DFT-r2SCAN predicts that S₄Ta₃ (P6₃/m) has a rms displacement at 298 K (Ta, c) of 0.069 Å, a rms displacement at 298 K (Ta, perpendicular to c) of 0.062 Å, a rms displacement at 298 K (S, c) of 0.067 Å and a rms displacement at 298 K (S, perpendicular to c) of 0.072 Å.
r2SCAN+U gives CoMg₁₄O₁₆V (P4/mmm) a rms displacement at 298 K (Mg, c) of 0.064 Å, a rms displacement at 298 K (Mg, perpendicular to c) of 0.063 Å, a rms displacement at 298 K (Co, c) of 0.059 Å, a rms displacement at 298 K (Co, perpendicular to c) of 0.060 Å, a rms displacement at 298 K (V, c) of 0.051 Å and a rms displacement at 298 K (V, perpendicular to c) of 0.053 Å.
DFT-r2SCAN predicts that PRuTi (P-62m) has a rms displacement at 298 K (Ti, c) of 0.074 Å, a rms displacement at 298 K (Ti, perpendicular to c) of 0.072 Å, a rms displacement at 298 K (Ru, c) of 0.096 Å, a rms displacement at 298 K (Ru, perpendicular to c) of 0.056 Å, a rms displacement at 298 K (P, c) of 0.066 Å and a rms displacement at 298 K (P, perpendicular to c) of 0.070 Å.
DFT-r2SCAN predicts that Br₂Cu₂O₅Te₂ (P-4) has a rms displacement at 298 K (Cu, c) of 0.086 Å, a rms displacement at 298 K (Cu, perpendicular to c) of 0.120 Å, a rms displacement at 298 K (Te, c) of 0.087 Å, a rms displacement at 298 K (Te, perpendicular to c) of 0.107 Å, a rms displacement at 298 K (Br, c) of 0.143 Å and a rms displacement at 298 K (Br, perpendicular to c) of 0.162 Å.
DFT-r2SCAN gives CaF₅Sb (P2₁/c) a rms displacement at 298 K (Ca, a) of 0.117 Å, a rms displacement at 298 K (Ca, b) of 0.120 Å, a rms displacement at 298 K (Ca, c) of 0.101 Å, a rms displacement at 298 K (Sb, a) of 0.114 Å, a rms displacement at 298 K (Sb, b) of 0.097 Å and a rms displacement at 298 K (Sb, c) of 0.097 Å.
r2SCAN+U predicts that HoFeO3 (Pnma) has a rms displacement at 298 K (Ho, a) of 0.061 Å, a rms displacement at 298 K (Ho, b) of 0.072 Å, a rms displacement at 298 K (Ho, c) of 0.068 Å, a rms displacement at 298 K (Fe, a) of 0.063 Å, a rms displacement at 298 K (Fe, b) of 0.061 Å and a rms displacement at 298 K (Fe, c) of 0.063 Å.
r2SCAN+U gives FeLi₂O₈S₂ (P2₁/c) a rms displacement at 298 K (Li, a) of 0.127 Å, a rms displacement at 298 K (Li, b) of 0.112 Å, a rms displacement at 298 K (Li, c) of 0.124 Å, a rms displacement at 298 K (Fe, a) of 0.091 Å, a rms displacement at 298 K (Fe, b) of 0.084 Å and a rms displacement at 298 K (Fe, c) of 0.093 Å.
DFT-r2SCAN gives InMg₂ (P-62m) a rms displacement at 298 K (Mg, c) of 0.135 Å, a rms displacement at 298 K (Mg, perpendicular to c) of 0.122 Å, a rms displacement at 298 K (In, c) of 0.146 Å and a rms displacement at 298 K (In, perpendicular to c) of 0.106 Å.
DFT-r2SCAN predicts that NaMgF3 (Pnma) has a rms displacement at 298 K (F, a) of 0.103 Å, a rms displacement at 298 K (F, b) of 0.105 Å and a rms displacement at 298 K (F, c) of 0.103 Å.
r2SCAN+rVV10 predicts that Cd5SeS4 (R3m) has a rms displacement at 298 K (Cd, c) of 0.144 Å, a rms displacement at 298 K (Cd, perpendicular to c) of 0.143 Å, a rms displacement at 298 K (Se, c) of 0.132 Å, a rms displacement at 298 K (Se, perpendicular to c) of 0.139 Å, a rms displacement at 298 K (S, c) of 0.129 Å and a rms displacement at 298 K (S, perpendicular to c) of 0.125 Å.
DFT-r2SCAN gives InGa2AlO6 (C2/c) a rms displacement at 298 K (Al, a) of 0.071 Å, a rms displacement at 298 K (Al, b) of 0.067 Å, a rms displacement at 298 K (Al, c) of 0.058 Å, a rms displacement at 298 K (O, a) of 0.077 Å, a rms displacement at 298 K (O, b) of 0.074 Å and a rms displacement at 298 K (O, c) of 0.067 Å.
DFT-r2SCAN predicts that AlCu₂GaO₄ (P-3m1) has a rms displacement at 298 K (Cu, c) of 0.056 Å, a rms displacement at 298 K (Cu, perpendicular to c) of 0.105 Å, a rms displacement at 298 K (Ga, c) of 0.069 Å, a rms displacement at 298 K (Ga, perpendicular to c) of 0.056 Å, a rms displacement at 298 K (Al, c) of 0.065 Å and a rms displacement at 298 K (Al, perpendicular to c) of 0.058 Å.
DFT-r2SCAN predicts that CdP2O6 (C2/c) has a rms displacement at 298 K (O, a) of 0.126 Å, a rms displacement at 298 K (O, b) of 0.127 Å and a rms displacement at 298 K (O, c) of 0.124 Å.
DFT-r2SCAN gives Ag₂FeGeSe₄ (Pmn2₁) a rms displacement at 298 K (Ge, a) of 0.111 Å, a rms displacement at 298 K (Ge, b) of 0.115 Å, a rms displacement at 298 K (Ge, c) of 0.111 Å, a rms displacement at 298 K (Se, a) of 0.134 Å, a rms displacement at 298 K (Se, b) of 0.125 Å and a rms displacement at 298 K (Se, c) of 0.125 Å.
r2SCAN+rVV10 predicts that Ba₄BiOSb (I4mm) has a rms displacement at 298 K (O, c) of 0.142 Å and a rms displacement at 298 K (O, perpendicular to c) of 0.103 Å.
r2SCAN+rVV10 gives AlCuSe₄Sn (I-4) a rms displacement at 298 K (Se, c) of 0.109 Å and a rms displacement at 298 K (Se, perpendicular to c) of 0.104 Å.
DFT-r2SCAN predicts that Na6WO6 (R-3) has a rms displacement at 298 K (Na, c) of 0.105 Å, a rms displacement at 298 K (Na, perpendicular to c) of 0.103 Å, a rms displacement at 298 K (W, c) of 0.072 Å, a rms displacement at 298 K (W, perpendicular to c) of 0.064 Å, a rms displacement at 298 K (O, c) of 0.091 Å and a rms displacement at 298 K (O, perpendicular to c) of 0.083 Å.
r2SCAN+rVV10 gives Ag₂SiTe₄Zn (I-42m) a rms displacement at 298 K (Ag, c) of 0.166 Å, a rms displacement at 298 K (Ag, perpendicular to c) of 0.184 Å, a rms displacement at 298 K (Zn, c) of 0.148 Å, a rms displacement at 298 K (Zn, perpendicular to c) of 0.140 Å, a rms displacement at 298 K (Si, c) of 0.112 Å and a rms displacement at 298 K (Si, perpendicular to c) of 0.111 Å.
DFT-r2SCAN gives EuKO₃Pd (C2/m) a rms displacement at 298 K (Pd, a) of 0.064 Å, a rms displacement at 298 K (Pd, b) of 0.057 Å, a rms displacement at 298 K (Pd, c) of 0.084 Å, a rms displacement at 298 K (O, a) of 0.089 Å, a rms displacement at 298 K (O, b) of 0.086 Å and a rms displacement at 298 K (O, c) of 0.114 Å.
DFT-r2SCAN gives BN₆P₃ (P2₁/c) a rms displacement at 298 K (N, a) of 0.061 Å, a rms displacement at 298 K (N, b) of 0.061 Å and a rms displacement at 298 K (N, c) of 0.065 Å.
DFT-r2SCAN gives enargite-type Cu₃PSe₄ a rms displacement at 298 K (Cu, a) of 0.132 Å, a rms displacement at 298 K (Cu, b) of 0.128 Å, a rms displacement at 298 K (Cu, c) of 0.121 Å, a rms displacement at 298 K (P, a) of 0.090 Å, a rms displacement at 298 K (P, b) of 0.088 Å and a rms displacement at 298 K (P, c) of 0.084 Å.
DFT-r2SCAN predicts that Fe₂ScSi₂ (Pbcm) has a rms displacement at 298 K (Si, a) of 0.064 Å, a rms displacement at 298 K (Si, b) of 0.063 Å and a rms displacement at 298 K (Si, c) of 0.068 Å.
DFT-r2SCAN gives Nb5Ge3B (P63/mcm) a rms displacement at 298 K (Nb, c) of 0.059 Å, a rms displacement at 298 K (Nb, perpendicular to c) of 0.057 Å, a rms displacement at 298 K (Ge, c) of 0.073 Å, a rms displacement at 298 K (Ge, perpendicular to c) of 0.058 Å, a rms displacement at 298 K (B, c) of 0.080 Å and a rms displacement at 298 K (B, perpendicular to c) of 0.068 Å.
DFT-r2SCAN predicts that AsCoS (Pca2₁) has a rms displacement at 298 K (S, a) of 0.058 Å, a rms displacement at 298 K (S, b) of 0.059 Å and a rms displacement at 298 K (S, c) of 0.059 Å.